hexagonal LaMoGe<sub>3</sub> in P6<sub>3</sub>/mmc, #194 by DFT-r2SCAN => energy above the hull (EAH) 10 meV atom⁻¹, E<sub>coh</sub> per atom 4.75 eV/atom, total density of states (TDOS) at E<sub>F</sub> 0.32 per eV per atom, unenhanced Sommerfeld coefficient γ 3.75 mJ/(mol K²), crystallographic density D<sub>x</sub> 7.57 g/cm^3